PBEsol run on MgSiP2 (space group R-3m, #166) finished: volume of the conventional unit cell (hexagonal axes) = 199.1 Å³, number of formula units Z = 3
SevenNet-l3i5+D3(BJ) (machine-learned potential) run on Nb3TaLi4O12 (space group R3, #146) finished: conventional cell volume (hexagonal axes) = 643.8 Å³, number of formula units Z = 3, volume per atom = 10.73 Å³
r²SCAN run on NbHfN2 (space group P63/mmc, #194) finished: unit cell volume (Z = 2) = 89.16 Å³
rev-vdW-DF2 run on Cr2OSeI2 (space group Pmm2, #25) finished: conventional cell volume = 142.2 Å³, number of atoms in the cell = 6
r²SCAN run on MgSe (space group P42/mnm, #136) finished: cell volume V (8 atoms) = 219.3 Å³, volume per atom = 27.41 Å³
PBEsol run on Mg3RbCs2H9 (space group R-3m, #166) finished: unit cell volume (hexagonal axes, Z = 3) = 701.9 Å³
PBEsol run on Al3Ga2NiLu3 (space group P-62m, #189) finished: unit-cell volume = 161.7 Å³, number of atoms in the cell = 9
PET-MAD-S 1.6 (machine-learned potential) run on KCd2Hg2As3 (space group R-3m) finished: unit cell volume (hexagonal axes) = 650.8 Å³, number of formula units Z = 3
HSE06 run on Cs2SCl2Br4 (space group I4/mmm, #139) finished: cell volume V = 626.1 Å³, number of formula units Z = 2, volume per atom = 34.78 Å³
r²SCAN run on Na2SnS3 (space group Cc) finished: unit cell volume = 596.6 Å³, number of formula units Z = 4
r²SCAN+rVV10 run on Tl2Mn3Se4 (space group Cm) finished: unit cell volume (Z = 2) = 453.4 Å³
r²SCAN run on ZnAuZrHf (space group P4mm, #99) finished: unit cell volume = 75.65 Å³, number of formula units Z = 1, volume per atom = 18.91 Å³
GFN1-xTB (tight binding) run on rock-salt GaAs (space group Fm-3m, #225) finished: unit cell volume (Z = 4) = 156.7 Å³
r²SCAN run on Ga2Mg2O5 (space group C2/m, #12) finished: unit cell volume (Z = 16) = 1427 Å³
r²SCAN+U run on UMn2O6 (space group P312, #149) finished: unit cell volume (Z = 1) = 108.1 Å³
r²SCAN run on MoHfB2 (space group Amm2, #38) finished: unit-cell volume = 91.20 Å³, number of atoms in the cell = 8
r²SCAN+D3(BJ) run on Sn3MgO4 (space group P4mm, #99) finished: cell volume = 138.4 Å³, number of formula units Z = 1, volume per atom = 17.30 Å³
r²SCAN run on Y2Pt3Si (space group P21) finished: unit cell volume = 231.1 Å³, number of atoms in the cell = 12
PBEsol run on Al12NbTa3 (space group Im-3m, #229) finished: unit cell volume (32 atoms) = 501.7 Å³
r²SCAN run on Co2Fe5Si (space group Fm-3m, #225) finished: volume of the unit cell = 1449 Å³, number of formula units Z = 16
r²SCAN+U run on Mn3O5F (space group C2/m, #12) finished: unit cell volume (36 atoms) = 354.2 Å³
PBEsol run on InMg2 (space group Immm, #71) finished: conventional cell volume (Z = 2) = 134.2 Å³
PET-OMAD-S (machine-learned potential) run on SrMg2Sb2 (space group P-3m1) finished: cell volume (Z = 1) = 147.6 Å³, volume per atom = 29.52 Å³
r²SCAN run on MnYB4 (space group Cmmm, #65) finished: unit cell volume (Z = 4) = 234.0 Å³, volume per atom = 9.750 Å³